Q: What does PET-OMAD-S (machine-learned potential) give for Al2CaTe4 (I422)?
A: The shear modulus (Hill average) is 15.75 GPa, the Young's modulus (Hill average) is 39.94 GPa, the elastic constant C11 is 36.51 GPa, the elastic constant C12 is 25.01 GPa, the elastic constant C13 is 15.51 GPa and the elastic constant C33 is 80.95 GPa.

Q: What does PET-MAD-S 1.6 (machine-learned potential) give for Al3In2RhY3 (P-62m)?
A: The shear modulus (Hill average) is 50.77 GPa, the Young's modulus (Hill average) is 125.0 GPa, the elastic constant C11 is 126.3 GPa, the elastic constant C12 is 38.57 GPa, the elastic constant C13 is 58.69 GPa and the elastic constant C33 is 135.6 GPa.

Q: What does PET-MAD-S 1.6 (machine-learned potential) give for SnAl4As2Se (I-42m)?
A: The shear modulus (Hill average) is 33.93 GPa, the Young's modulus (Hill average) is 85.62 GPa, the elastic constant C11 is 88.92 GPa, the elastic constant C12 is 45.74 GPa, the elastic constant C13 is 44.15 GPa and the elastic constant C33 is 92.72 GPa.

Task: estimate the GGA-PBEsol result for In6PSb5 (C222).
Answer: shear modulus (Hill average) 21.82 GPa, Young's modulus (Hill average) 56.48 GPa, highest zone-centre vibration of the computed cell 284.4 cm⁻¹, Poisson's ratio (Hill average) 0.294, Vickers hardness (empirical estimate) 3.295 GPa and longitudinal speed of sound in a polycrystal 3.659 km/s